CsKUCl<sub>6</sub> in P-31c, No. 163 by r2SCAN+U -> energy above hull 29 meV/atom, density 2.84 g/cm³
Rb<sub>5</sub>NpF<sub>9</sub> in Cmc2<sub>1</sub>, No. 36 by r2SCAN+U -> energy above hull 0.0 meV/atom, density 4.73 g/cm³